First-principles data

## ZrTi$_{3}$B$_{2}$S$_{2}$ (P3m1)
r²SCAN results
conventional cell volume: 112.9 Å³
number of formula units Z: 1
volume per atom: 14.11 Å³

## Pb$_{2}$Zn$_{2}$SSe$_{3}$ (Cm)
PBEsol results
unit cell volume: 368.9 Å³
number of formula units Z: 2

## La2Sc3Ni5 (Pmmn)
r²SCAN results
unit cell volume: 377.0 Å³
number of atoms in the cell: 20
volume per atom: 18.85 Å³

## YBiO2I2 (P4mm)
r2SCAN+rVV10 results
cell volume V (6 atoms): 144.2 Å³
volume per atom: 24.04 Å³

## Cr2SnGeO8 (C2/m)
r2SCAN+U results
unit cell volume (24 atoms): 243.6 Å³

## Nb4WCN4 (R3m)
PET-OMat-S (machine-learned potential) results
volume of the unit cell (hexagonal axes): 331.3 Å³
number of atoms in the cell: 30
volume per atom: 11.04 Å³

## barium strontium zirconium oxide (BaSrZr$_{2}$O$_{6}$) (R3m)
rigid-ion Morse (force field) results
remark: doubtful
volume of the conventional unit cell (hexagonal axes): 437.5 Å³
number of atoms in the cell: 30
volume per atom: 14.58 Å³

## Ga$_{2}$Al$_{2}$B$_{3}$Sb$_{7}$ (I$\bar{4}$m2)
PET-OMAD-S (machine-learned potential) results
conventional cell volume (Z = 2): 663.3 Å³

## La2Pd3P (Fmmm)
r²SCAN results
volume of the unit cell (Z = 8): 1054 Å³

## NaTi2O4 (Imm2)
WC results
cell volume V: 167.7 Å³
number of atoms in the cell: 14

## ZrSeS (Cm)
rVV10 results
unit cell volume: 600.3 Å³
number of atoms in the cell: 24

## platinum palladium selenide (Pt$_{2}$PdSe$_{6}$) (P$\bar{3}$1m)
BEEF-vdW results
cell volume (Z = 1): 198.1 Å³